DFT-r2SCAN gives BiGaCo₂Nb₂ (I4̄2d) (T/K = 600) a frequency at 50% cumulative lattice thermal conductivity of 69 1/cm and a frequency at 90% cumulative lattice thermal conductivity of 165 1/cm.
r2SCAN+SOC predicts that YLaCd₄ (F4̄3m) has an average volume per atom of 25.0 Å3/atom.
a dielectric-dependent hybrid + SOC gives SrHf0.5Sn0.5O3/KTaO3 on SrHf0.5Sn0.5O3(001) a valence band discontinuity ΔEv (positive if higher in the first layer) of -0.640 eV, a calculated energy gap of the first layer of 6.754 eV and a calculated energy gap of the second layer of 3.614 eV.
DFT-r2SCAN predicts that the Hᵢ defect in MoW₃ (Fm3̄m) has an interstitial hydrogen binding energy of -0.83 eV, a relaxation volume of one H interstitial of 2.9 Å³ and a change in total cell magnetisation on addition of one hydrogen atom of 0.00 μ_B.
MACE-MPA-0 (machine-learned potential) gives Y6Ga2O (Fm-3m) an enthalpy of formation of -0.88 eV per atom.
r2SCAN+rVV10 gives Cs2CaMgAs2 (P-4m2) a formation energy relative to the convex hull of 15 meV atom⁻¹, an atomization energy per atom of 2.91 eV per atom and a crystallographic density Dx of 4.01 g/cm3.
DFT-r2SCAN predicts that a random alloy of Hf0.625Ti0.375O2 (P21/c) has an average Hf–O nearest-neighbor distance of 2.13 Å and an average Ti–O nearest-neighbor distance of 2.07 Å.
DFT-r2SCAN predicts that In₅Ag₂Ca (Immm) has a density of electronic states at εF of 0.33 per eV per atom.
DFT-r2SCAN predicts that YZnAsO (R-3m) has a u_rms of O along c at 298 K of 0.076 Å and a root-mean-square displacement of oxygen perpendicular to the c axis at 298 K of 0.086 Å.
r2SCAN+rVV10 predicts that a TcSc₃(202̄1) slab (P6₃/mmc) has a surface energy of 1.35 J m⁻².
r2SCAN+rVV10 with HSE06 band edges predicts that monolayer BiOI on Ga(010) (remark: this method failed a lab check: a barrier's change between two contacts, against spectra) has a p-type SBH of 2.32 eV.
r2SCAN+rVV10 with HSE06 band edges gives P on S's site in I-Cu2WS4 (I-42m) a ZPL energy for hole capture by the -1 charge state of 1.22 eV, a Franck-Condon shift dFC for capture of a hole by a center of charge -1 of 0.09 eV, a PL band maximum ħω_max for radiative capture of a VBM hole in charge state -1 of 1.14 eV and a PL FWHM (300 K, hole capture, initial charge -1) of 0.16 eV.
r2SCAN shifted to the HSE06 gap predicts that Lu₂CuS₂O₁₄Te₂ (P1̄) has a n(0) of 1.74, an optical permittivity ε_opt of 3.03, a refractive index at 589 nm of 1.76, a birefringence Δn at long wavelengths of 0.097, a Δn(589 nm) of 0.105 and an Abbe number of 56.
DFT-HSE06 gives Ca₃Ge₂P₄ (P2₁/c) a calculated direct band gap of 1.44 eV and a calculated band-gap energy (incl. SOC) of 1.37 eV.
DFT-r2SCAN gives Pt₃SrAs (I4mm) a bare plasma frequency ωpl of 3.48 eV, a Fermi-surface rms average of vF of 3.51 ×10⁵ m/s, a bulk resistivity × electron mean free path of 15.3 ×10⁻¹⁶ Ω m², an ωp,min of 3.27 eV, a maximum plasma energy ħω_p of 3.86 eV and a ρλ product along the best axis of 11.8 ×10⁻¹⁶ Ω m².
DFT-r2SCAN predicts that Pd₉Nb₂Te (P4/mmm) has a mean Nb Bader volume of 12.7 Å³, a mean Pd Bader volume of 16.1 Å³ and a mean Te Bader volume of 21.3 Å³.